DFT results

Formula; Symmetry; System; Theory; Remark; Result
Nd(SO4)(OH); P2_1/c; O monovacancy (V_O), site 4e at 0.3 0.67 0.44, in the growth that favours it most; r²SCAN with HSE06 band edges; -; formation energy (EF = Eg/2) 0.56 eV
LaIn3Se6; P2_1/m; -; r²SCAN+rVV10; -; "electron effective mass along an axis tilted 4 degrees from [10−1] 0.11 m_e; electron effective mass along b 0.13 m_e; electron effective mass along an axis tilted 2 degrees from [101] 0.18 m_e"
AcBiOS2; P4/nmm; -; r²SCAN; -; "number of 5f electrons per actinium atom in filled states 0.4; actinium 5f band centre (filled states only, valence band top at zero) -1.40 eV; number of 2p electrons per oxygen atom in filled states 4.6; oxygen 2p band centre (filled states only, valence band top at zero) -1.43 eV; number of 3p electrons per sulfur atom in filled states 4.6; sulfur 3p band centre (filled states only, valence band top at zero) -1.65 eV"
GaGeS; R-3m; at 600 K; r²SCAN+rVV10; -; "cubic anharmonicity of the forces at classical thermal amplitudes as a percentage of the harmonic term 23; percent 4-phonon contribution to τ⁻¹ of heat-carrying phonons 17; coherence contribution to lattice thermal conductivity in percent 2"
BaMg2Sb2; P-3m1; Er on Ba's site; HSE06; 4f levels left out; "charge-state transition level (+/0) referenced to the VBM 1.34 eV; charge-state transition level (+/0) under the CBM 0.02 eV"
Na2Ti2Sb2O; I4/mmm; -; r²SCAN; -; "hull distance 0.0 meV/atom; atomisation energy per atom 4.03 eV/atom; ρ 4.65 g/cm^3; DFT+SOC formation energy -1.255 eV/atom"
La3Pt8Cu; R3m; -; r²SCAN; -; "Bader partial charge averaged over La sites 1.62 e; Bader partial charge averaged over Pt sites -0.62 e; Bader partial charge averaged over Cu sites 0.11 e"
Zr3Ni2Si4; C2/m; -; r²SCAN; -; interband ε2 averaged over 800–2500 nm 35